Computed values

PET-OMAD-S (machine-learned potential) gives the (112̄0) face of Mg-Ir-Pt-In compound Mg₄IrPtIn₂ in P6̄m2, #187 (d_slab = 11.5 Å) a specific surface energy of 1.1 J/m². SCAN+rVV10 gives InGaSeS in Ima2, #46 (remark: doubtful: it includes the strain energy of another functional's geometry) a ΔH_mix relative to InGaSe₂ (I4/mcm) and InGaS₂ (I4/mcm) of 3.986 meV atom⁻¹.